compound & symmetry & case & method & result \\
\hline
C2/c LiTa3O8(110) on R3m GeTe(11-20) & - & - & r2SCAN+rVV10 with HSE06 band edges & valence-band edge of LiTa$_{3}$O$_{8}$ above that of GeTe -4.06 eV \\
tetragonal MnPdPtIn & I$\bar{4}$m2 & - & DFT (r2SCAN) & K$_{0}$ 153 GPa \\
orthorhombic Mg$_{2}$HgZn$_{2}$Se$_{5}$ & Cmc2$_{1}$ & temperature: 600, bands: hse06, carriers: holes, doping: 19 & AMSET without the carriers' screening of phonons (r2SCAN's bands fitted to HSE06's, with spin-orbit coupling) & μ$_{h}$ (AMSET, 600 K) 5 cm2/V·s; hole mobility μ$_{h}$ at 600 K along the second-highest-mobility axis (AMSET) 6 cm2/V·s; fraction of hole scattering due to polar phonons in the pure crystal at 600 K 96 %; polar optical phonon scattering rate of holes in the pure crystal at 600 K 276.3 per ps; AMSET carrier mobility at a p-type doping level of 10¹⁹ cm⁻³ and T = 600 K 4 cm2/V·s; AMSET electrical conductivity at 600 K for a hole concentration of 10¹⁹ cm⁻³ 7 S/cm \\
monoclinic KGe(CO$_{3}$)(PO$_{4}$) & P2$_{1}$ & - & DFT (r2SCAN) & non-SOC r2SCAN band gap 5.03 eV \\
monoclinic Ba$_{2}$CoO$_{4}$ & P2$_{1}$/c & - & r2SCAN+U & shear modulus G 31.3 GPa; Young's modulus 80.9 GPa; Poisson's coefficient ν 0.29; crystal density 5.56 g/cm3; bulk modulus under hydrostatic loading 61.5 GPa; universal elastic anisotropy index 0.61 \\
triclinic CuIrF$_{6}$ & P$\bar{1}$ & temp. 600 K & DFT (r2SCAN) & κ$_{ph}$ 2.6 W m-1 K-1; k$_{L}$ (no isotope scattering) 2.6 W m-1 K-1; lattice thermal conductivity including grain-boundary scattering (100 nm grains) 2.3 W m-1 K-1; thermal diffusivity due to phonons 0.80 mm²/s; isochoric heat capacity Cv 3.23 MJ/(m³ K); heat-capacity-weighted anharmonic phonon linewidth as a percentage of frequency 7.1 \\
orthorhombic BaSrSn & Pnma & - & r2SCAN + spin-orbit coupling & hole-band spin splitting 0.00 meV; coefficient α of the SOC-induced valence-band spin splitting 0.00 eV Å; spin splitting Δ$_{CB}$ 0.00 meV; conduction-band spin-splitting constant α 0.00 eV Å \\
monoclinic Zr$_{8}$NbBi$_{2}$ & C2/m & - & DFT (r2SCAN) & unscreened Drude ħω_p 2.03 eV; smallest principal value of unscreened ħω_p 1.72 eV; first (lowest) plasmon energy 16.99 eV; localized surface plasmon resonance quality factor −ε$_{1}$/ε$_{2}$ at 633 nm 0.04; solar absorptance of an opaque sample 41 %; fraction of daylight transmitted by a 10-nm-thick film 21 % \\